PBE predicts that Zn2TeS (#115) has a unit cell volume (4 atoms) of 98.48 Å³ and a volume per atom of 24.62 Å³. r2SCAN+rVV10 gives Rb(NH3)2Se (C2/c) a cell volume V (Z = 4) of 524.4 Å³ and a volume per atom of 13.11 Å³. AM05 gives Ta2W3N5 (P-6m2) a unit cell volume of 102.2 Å³, a number of atoms in the cell of 10 and a volume per atom of 10.22 Å³. r2SCAN predicts that Bi4Pt3Sr3 (#220) has a conventional cell volume of 1113 Å³ and a number of formula units Z of 4. LDA gives Al4GaN2As3 (#160) a cell volume (hexagonal axes) of 511.7 Å³ and a number of atoms in the cell of 30. PBE predicts that rock-salt CdS (#225) has a cell volume V of 165.9 Å³ and a number of atoms in the cell of 8. r2SCAN predicts that In3Pd5Sr2 (#72) has a unit-cell volume (40 atoms) of 894.0 Å³. r2SCAN+rVV10 predicts that CeHCl2 (P63/mmc) has a unit cell volume of 175.3 Å³ and a number of formula units Z of 2. PET-OMAD-S (machine-learned potential) predicts that cubic perovskite Rh3YB has a conventional cell volume of 71.26 Å³, a number of formula units Z of 1 and a volume per atom of 14.25 Å³. r2SCAN predicts that Ru3Y2Si5 (#72) has a unit cell volume of 648.4 Å³ and a number of formula units Z of 4. PET-MAD-S 1.6 (machine-learned potential) gives Pb2Nb (#70) a cell volume V (48 atoms) of 1163 Å³. HSE06 gives Sr2SH2 (I4/mmm) a unit cell volume of 189.6 Å³, a number of formula units Z of 2 and a volume per atom of 18.96 Å³.